Computed values

* orthorhombic AlAu$_{2}$BaCs in Cmcm, no. 63: r2SCAN formation energy per atom -0.48 eV per atom
* orthorhombic Pb$_{3}$PdPt$_{2}$LaCa$_{2}$ in Amm2, no. 38: PBEsol calculated density 10.61 g/cm^3, mean NN distance 2.929 Å, lattice parameter a 4.050 Å, lattice parameter b 13.21 Å, cell length c 7.822 Å
* Al2SiO5 in Pm: r2SCAN d$_{NN}$(Si–O) 1.59 Å, d$_{NN}$(Al–O) 1.69 Å
* hexagonal Ga$_{3}$Rh$_{2}$Y in P6/mmm, no. 191: r2SCAN number of 4d electrons per yttrium atom in filled states 1.9, centroid of the occupied Y 4d PDOS (E$_{F}$ = 0) -2.25 eV, number of 4d electrons per rhodium atom in filled states 8.4, centroid of the occupied Rh 4d PDOS (E$_{F}$ = 0) -2.59 eV, number of 4s electrons per gallium atom in filled states 1.0, centroid of the occupied Ga 4s PDOS (E$_{F}$ = 0) -7.24 eV
* orthorhombic Ru$_{3}$Y$_{2}$Ge$_{5}$ in Ibam, no. 72: r2SCAN + spin-orbit coupling (remark: The undoped crystal's own electrons and holes change the coefficient by 10 μV/K or more up to 10²⁰ per cm³ at 300 K, up to 10²¹ at 600 K and up to 10²¹ at 900 K, and the second set's often at heavier doping and lower temperature too. Those values hang on the overlap, and on giving electrons and holes the same relaxation time. HSE06 gives these bands no gap) intrinsic a-axis conductivity per unit relaxation time (σ$_{a}$/τ) at T = 300 K 33 ×10¹⁸ per Ω m s, intrinsic a-axis conductivity per unit relaxation time (σ$_{a}$/τ) at T = 600 K 44 ×10¹⁸ per Ω m s, intrinsic a-axis conductivity per unit relaxation time (σ$_{a}$/τ) at T = 900 K 50 ×10¹⁸ per Ω m s, intrinsic b-axis conductivity per unit relaxation time (σ$_{b}$/τ) at T = 300 K 12 ×10¹⁸ per Ω m s, intrinsic b-axis conductivity per unit relaxation time (σ$_{b}$/τ) at T = 600 K 15 ×10¹⁸ per Ω m s, intrinsic b-axis conductivity per unit relaxation time (σ$_{b}$/τ) at T = 900 K 18 ×10¹⁸ per Ω m s
* orthorhombic Al$_{3}$CuMg in Pnma, no. 62: r2SCAN mean Bader atomic volume of magnesium 7.4 Å3, mean Bader atomic volume of copper 28.4 Å3, mean Bader atomic volume of aluminum 16.0 Å3
* tetragonal AlAg$_{2}$Ti in P4/mmm, no. 123: HSE06 formation energy per atom -0.04 eV per atom
* rhombohedral Tl$_{2}$SrSe$_{2}$O$_{8}$ in R$\bar{3}$m, no. 166: r2SCAN hole effective mass in the ab plane 4.8 m_e, hole effective mass along [001] 3.3 m_e